Calculated properties

Q: What does r²SCAN+rVV10 give for C13H13N5S (P-1)?
A: The formation energy is 0.0 eV per atom.

Q: What does r²SCAN give for YPd2Zn (Fm-3m)?
A: The volume is 18 Å³ per atom.

Task: estimate the r²SCAN result for Sr2O(CN2) (R-3m, No. 166).
Answer: energy above hull 27 meV/atom, cohesive energy 5.56 eV/atom and density 3.79 g/cm³

Q: What does r²SCAN+U+rVV10 give for FrKMnCl4 (P21/m, No. 11)?
A: The Curie Weiss temperature is -3.3 K.

Q: What does r²SCAN give for Ca8PdGa2 (C2/m, No. 12)?
A: The reflectance (450 nm) is 52 %, the reflectance (550 nm) is 53 %, the reflectance (633 nm) is 56 % and the reflectance (650 nm) is 57 %.

Q: What does r²SCAN+SOC give for a Cd-on-W substitution in tungsten diphosphide (C2/m, No. 12) (1 in 12) (remark: doubtful: it includes the strain energy of another functional's geometry)?
A: The substitution energy is 3.4 eV.

Task: estimate the r²SCAN result for Be10O7N2 (R3m, No. 160).
Answer: formation energy -2.5 eV per atom

Q: What does HSE give for Sr3CuSb2O9 (C2/m, No. 12)?
A: The computed least direct gap is 2.14 eV and the computed band gap with spin-orbit coupling is 2.11 eV.

Q: What does r²SCAN give for Am6WO12 (R-3, No. 148)?
A: The magnetic moment is 1.9 μB per atom.

Q: What does r²SCAN give for Pd6BeSb2 (P-62m)?
A: The nearest neighbours (Pd–Be) is 2.40 Å and the nearest neighbours (Pd–Sb) is 2.66 Å.

Task: estimate the r²SCAN result for ordered Sb0.5As0.5Bi3 (R3m, No. 160) (remark: without LO-TO splitting).
Answer: highest zone-center phonon 162 cm⁻¹

Task: estimate the r²SCAN result for Sc4Pd3Pt (R-3m).
Answer: mean Bader charge (Sc) 1.62 e, mean Bader charge (Pd) -1.49 e and mean Bader charge (Pt) -2.02 e

Q: What does r²SCAN+rVV10 give for TaNTe (R-3m)?
A: The volume is 19 Å³ per atom.

Q: What does GGA-PBEsol give for BaAg2GeSSe3 (P1, No. 1) (-2% uniaxial strain along [100])?
A: The lowest optical phonon at the zone centre (negative if imaginary) is 30.02 cm⁻¹.

Task: estimate the PET-OMAD-S (machine-learned potential) result for Si2S3O (C2, No. 5).
Answer: shear modulus (Hill average) 22.37 GPa, Young's modulus (Hill average) 53.01 GPa, highest zone-centre vibration of the computed cell 941.5 cm⁻¹, energy of mixing from SiS2 and SiO2 in the I-42d structure 60.18 meV/atom, Poisson's ratio (Hill average) 0.185 and longitudinal speed of sound in a polycrystal 5.027 km/s

Task: estimate the r²SCAN+SOC result for Zr2Ni2AlBi (I-42d, No. 122) (remark: The undoped crystal's own electrons and holes change the coefficient by 10 μV/K or more up to 10¹⁹ per cm³ at 600 K and up to 10²⁰ at 900 K, and the second set's often at heavier doping and lower temperature too. Those values, of which some even have their sign reversed, hang on the gap, and on giving electrons and holes the same relaxation time. HSE06 gives these bands a gap of 0.68 eV).
Answer: undoped Seebeck coefficient with scattering by density of states (600 K) -579 μV/K and undoped Seebeck coefficient with scattering by density of states (900 K) -411 μV/K

Task: estimate the r²SCAN+rVV10 result for ordered Y3SbTe0.5Se1.5 (C2/m, No. 12).
Answer: elastic constant (C11) 174 GPa, elastic constant (C12) 23.4 GPa, elastic constant (C13) 29.3 GPa, elastic constant (C22) 129 GPa, elastic constant (C23) 71.7 GPa and elastic constant (C33) 125 GPa

Task: estimate the r²SCAN+SOC result for Hf3VFe8 (R3m).
Answer: magnetic anisotropy constant 0.98 MJ/m³, magnetic anisotropy energy 0.11 meV per magnetic atom, magnetic anisotropy field 2.6 T, magnetic hardness parameter 1.17, bound on the energy product 179 kJ/m³ and spin magnetisation 0.95 T

Q: What does r²SCAN give for Y6In2Al (P-62m, No. 189)?
A: The field gradient Vzz (In) is 17.1 ×10²¹ V/m², the field gradient's asymmetry (In) is 0.00, the quadrupole coupling size (In) is 320 MHz, the highest NQR line (In) is 53.3 MHz, the field gradient Vzz (Al) is 0.54 ×10²¹ V/m² and the field gradient's asymmetry (Al) is 0.00.

Task: estimate the r²SCAN result for Sc4Zr2C3S3 (C2/c).
Answer: mean Bader basin volume (Sc) 9.9 Å³, mean Bader basin volume (Zr) 12.5 Å³, mean Bader basin volume (C) 17.2 Å³ and mean Bader basin volume (S) 22.8 Å³

Task: estimate the r²SCAN with HSE06 band edges result for an Al-on-Mg substitution in Mg2Ge3O8 (C2/m, No. 12) (in the growth that favours it most) (remark: further charges may be stable).
Answer: formation energy with Fermi level in mid gap -0.01 eV

Q: What does GGA-PBEsol give for SnGePbSi5 (Cm)?
A: The formation energy is 0.2 eV per atom.

Q: What does r²SCAN give for Hf2CSi (P63/mmc, No. 194)?
A: The lowest optical phonon at the zone centre (negative if imaginary) is 64.47 cm⁻¹.

Q: What does r²SCAN+rVV10 give for Sn5Se4 (P21/c)?
A: The volume is 29 Å³ per atom.

Task: estimate the r²SCAN+U result for Ni2FeSnO6 (R3, No. 146).
Answer: mean Bader charge (Ni) 1.39 e, mean Bader charge (Fe) 1.94 e, mean Bader charge (Sn) 2.54 e and mean Bader charge (O) -1.21 e

Task: estimate the CHGNet 0.3.0 (machine-learned potential) result for Ca3Fe2CuO8 (Pmmm).
Answer: volume 12 Å³ per atom

Q: What does r²SCAN give for Y2SCl4 (C2/c)?
A: The hole mass (along c) is 0.76 m_e, the hole mass (along b) is 21 m_e and the hole mass (normal to the bc plane) is 30 m_e.

Task: estimate the r²SCAN result for Ti6Fe5Ir (Immm, No. 71).
Answer: site moments (Ir) 0.11 μB

Q: What does r²SCAN+rVV10 give for the 1L-WSSe (Se side down)/Ag(111) interface?
A: The unrelaxed work of separation is 0.607 J/m², the spacing is 2.89 Å, the work function of the contact is 4.62 eV and the change of vacuum level on adding the sheet is 0.117 eV.

Task: estimate the r²SCAN+D4 result for Na2LaBiS4 (P2/m, No. 10) (+1.5% uniaxial strain along [100]).
Answer: lowest optical phonon at the zone centre (negative if imaginary) 44.26 cm⁻¹, mean electronic relative permittivity 5.956 and long-wavelength refractive index (mean over directions) 2.440

Task: estimate the GGA-PBEsol result for Mg2BeHg3Se3Te3 (Cm).
Answer: computed smallest direct gap 0.157 eV

Task: estimate the r²SCAN result for RbTl2ReF8 (P2/m, No. 10).
Answer: energy above hull 72 meV/atom, cohesive energy 3.96 eV/atom, density 5.54 g/cm³ and formation energy with spin-orbit coupling -2.304 eV/atom